Within DFT-r2SCAN, Ca2Co12As7 in P-6 is found to have an E_above_hull of 44 meV atom⁻¹, an E$_{coh}$ per atom of 4.16 eV/atom, an electronic density of states at the Fermi level N(E$_{F}$) of 0.26 per eV per atom, a γ$_{band}$ of 12.8 mJ/(mol K²) and a D$_{calc}$ of 7.79 g/cm^3.
tetragonal In$_{4}$HfMg$_{3}$ in I4/mmm, No. 139 was studied in DFT-r2SCAN, where its E_above_hull equals 55 meV atom⁻¹, its E$_{coh}$ per atom equals 2.76 eV/atom, its electronic density of states at the Fermi level N(E$_{F}$) equals 0.40 per eV per atom, its γ$_{band}$ equals 7.44 mJ/(mol K²), its D$_{calc}$ equals 6.73 g/cm^3 and its heat of formation with spin-orbit effects included equals -0.131 eV/atom.
Within DFT-r2SCAN, orthorhombic NpHgBi$_{2}$O$_{8}$ in Cmmm, No. 65 is found to have an E_above_hull of 114 meV atom⁻¹, an E$_{coh}$ per atom of 4.22 eV/atom, an electronic density of states at the Fermi level N(E$_{F}$) of 0.14 per eV per atom, a γ$_{band}$ of 4.1 mJ/(mol K²), a D$_{calc}$ of 8.91 g/cm^3 and a heat of formation with spin-orbit effects included of -1.492 eV/atom.
hexagonal Al$_{6}$SrBa$_{4}$ in P$\bar{6}$m2, No. 187 was studied in DFT-r2SCAN, where its E_above_hull equals 19 meV atom⁻¹, its E$_{coh}$ per atom equals 3.13 eV/atom, its electronic density of states at the Fermi level N(E$_{F}$) equals 0.77 per eV per atom, its γ$_{band}$ equals 19.9 mJ/(mol K²) and its D$_{calc}$ equals 3.78 g/cm^3.